## rhombohedral Ge2STe (space group R3m), biaxial ε_∥ = +1%, (0001) plane
rev-vdW-DF2 results
elastic stiffness c33: 41.28 GPa
elastic stiffness c44: 19.11 GPa
Voigt-Reuss-Hill Poisson ratio ν_VRH: 0.329